Computed values

With rev-vdW-DF2, we obtain for MnFe2Al3 (P4/mmm) a unit cell volume (6 atoms) of 72.15 Å³ and a volume per atom of 12.02 Å³.
Calculations on Ce(OH)2Cl (P2_1/m) with r2SCAN+U yield a unit cell volume of 157.2 Å³ and a number of formula units Z of 2.
With PBE+U, we obtain for CoBi2MnO6 (C2/c) a unit cell volume (Z = 4) of 490.4 Å³.
Calculations on Zn2CdO3 (Cmc2_1) with r²SCAN yield a unit cell volume of 317.0 Å³ and a number of formula units Z of 4.
Calculations on Pb2AlNbO6 (Fm-3m) with HSE06 yield a unit cell volume (40 atoms) of 479.5 Å³.
Calculations on AlBN2 (P3m1) with LAK yield a unit cell volume of 33.23 Å³, a number of formula units Z of 1 and a volume per atom of 8.308 Å³.
With PBE, we obtain for YAlSi2O7 (C2) a unit cell volume (22 atoms) of 247.3 Å³ and a volume per atom of 11.24 Å³.
With r2SCAN+rVV10, we obtain for GaS2 (P-4m2) a unit cell volume of 296.2 Å³, a number of formula units Z of 4 and a volume per atom of 24.68 Å³.
Calculations on Er4CuS3 (Cmmm) with r²SCAN yield a unit cell volume (16 atoms) of 331.7 Å³ and a volume per atom of 20.73 Å³.
Calculations on FeIr4Zn3 (Im-3m) with r²SCAN yield a unit cell volume of 215.4 Å³ and a number of formula units Z of 2.
With HSE06, we obtain for PtRh3Al (Imm2) a unit cell volume of 138.6 Å³, a number of formula units Z of 2 and a volume per atom of 13.86 Å³.
Calculations on Hg2SSe (P3m1) with PBEsol yield a unit cell volume of 109.0 Å³ and a number of formula units Z of 1.
With PBEsol, we obtain for SrLaVO4 (I4mm) a unit cell volume of 182.8 Å³, a number of formula units Z of 2 and a volume per atom of 13.06 Å³.
Calculations on MgCd3O4 (Pm) with PBEsol yield a unit cell volume of 120.8 Å³ and a number of formula units Z of 1.
With r²SCAN, we obtain for Zr6Cu16Al7 (Fm-3m) a unit cell volume (116 atoms) of 1672 Å³.
Calculations on EuNpO4(OH)·H2O (P-1) with r²SCAN yield a unit cell volume of 253.9 Å³, a number of formula units Z of 2 and a volume per atom of 11.54 Å³.
With r²SCAN, we obtain for Mg2PtS4 (Imma) a unit cell volume (28 atoms) of 556.7 Å³.
Calculations on ScHf3Zr2 (P-62m) with PBEsol yield a unit cell volume of 132.2 Å³, a number of atoms in the cell of 6 and a volume per atom of 22.03 Å³.
With r²SCAN, we obtain for FeIr2Al3 (P4/mmm) a unit cell volume of 76.50 Å³, a number of formula units Z of 1 and a volume per atom of 12.75 Å³.
Calculations on SrLaB12 (P4/mmm) with r²SCAN yield a unit cell volume (14 atoms) of 144.8 Å³.
Calculations on AgPdCuSn (I-4m2) with vdW-DF2 yield a unit cell volume of 151.1 Å³ and a number of atoms in the cell of 8.
With PBEsol, we obtain for Sc2AlC2 (I4/mmm) a unit cell volume of 134.2 Å³ and a number of atoms in the cell of 10.
With PBE+D3(BJ), we obtain for 1T-stannic selenide a unit cell volume of 76.76 Å³, a number of formula units Z of 1 and a volume per atom of 25.59 Å³.
Calculations on MgTi2O4 (I4/mmm) with PBE yield a unit cell volume (14 atoms) of 155.8 Å³.